Computed values

We ran DFT-r2SCAN on BaKPO₄ [No. 62] and found that its effective mass of holes in the c direction is 4.7 m_0, its effective hole mass parallel to b is 5.9 m_0 and its m*_h,a is 6.0 m_0.

When NbI₂F₂ [No. 71] is calculated with r2SCAN+rVV10, the m*_h,a is 1.6 m_0 and the effective mass of holes in the c direction is 2.3 m_0.

We ran DFT-r2SCAN on Bi₄O₄Se₃ [No. 38] and found that its effective hole mass parallel to b is 0.26 m_0 and its m*_h,a is 0.58 m_0.

When Tl2Cu(CO3)2 [P21/c] is calculated with DFT-r2SCAN, the effective hole mass parallel to b is 2.2 m_0 and the hole band mass in a direction inclined at 2° to [001] is 3.2 m_0.

When Ti₂ON₂ [No. 1] is calculated with DFT-r2SCAN, the hole effective mass m_h* at 13° to the [101] axis is 0.76 m_0, the hole effective mass m_h* at 15° to the [011] axis is 2.0 m_0 and the hole effective mass m_h* at 7° to the [110] axis is 5.7 m_0.

We ran r2SCAN+rVV10 on Sr6Si2NH [P21/c] and found that its effective hole mass along a direction 5° from the a axis is 0.75 m_0, its effective hole mass parallel to b is 0.77 m_0 and its effective hole mass along a direction tilted 5° from the normal to the a–b plane is 0.90 m_0.

We ran r2SCAN+rVV10 on PuCs₂I₅Cl [No. 107] and found that its valence-band hole effective mass within the ab plane is 1.6 m_0 and its effective mass of holes in the c direction is 0.96 m_0.

When CuYCaTe₃ [No. 63] is calculated with r2SCAN+rVV10, the effective mass of holes in the c direction is 0.27 m_0, the m*_h,a is 1.0 m_0 and the effective hole mass parallel to b is 1.2 m_0.

We ran r2SCAN+U+rVV10 on TiIn₂NaI₆ [No. 1] and found that its hole effective mass m_h* at 9° to the [011̄] axis is 1.8 m_0, its hole effective mass at 22 degrees from the direction perpendicular to the bc plane is 2.5 m_0 and its hole effective mass m_h* at 2° to the [111] axis is 20 m_0.

We ran r2SCAN+U on Ba3SrMo2O9 [P-3m1] and found that its valence-band hole effective mass within the ab plane is 4.0 m_0.

When Y2Co2O7 [R-3] is calculated with r2SCAN+U, the valence-band hole effective mass within the ab plane is 4.4 m_0 and the effective mass of holes in the c direction is 4.3 m_0.

When CuCoBr4 [I-4] is calculated with r2SCAN+U+rVV10, the valence-band hole effective mass within the ab plane is 1.9 m_0 and the effective mass of holes in the c direction is 6.2 m_0.